compound	symmetry	functional	permittivity at 633 nm (ε1)	permittivity at 633 nm (ε2)
Sr2RhSi	Amm2, no. 38	DFT-r2SCAN	-3.4	13
Ca2LaGe4	Immm, no. 71	DFT-r2SCAN	4.8	8.3
Ir2Al8Ge	C2/m, no. 12	DFT-r2SCAN	16	28
Sr2Au2Sb	Immm, no. 71	r2SCAN+rVV10	3.8	14